Simulation summary

beta-Al2TiO5 [Cmcm], +0.75% biaxial strain in the (100) plane by DFT (r2SCAN) -> static dielectric constant κ 15.8
Al2MgSi6O16 [P1, No. 1], holes by HSE06 + spin-orbit coupling (remark: The holes are so heavy that they may hop rather than move in bands, which the calculation assumes) -> Seebeck coefficient S at T = 600 K and doping concentration 1e+18 cm⁻³ 773 uV/K, Seebeck coefficient S at T = 600 K and doping concentration 1e+19 cm⁻³ 574 uV/K, Seebeck coefficient S at T = 600 K and doping concentration 1e+20 cm⁻³ 376 uV/K, Seebeck coefficient S at T = 600 K and doping concentration 1e+21 cm⁻³ 180 uV/K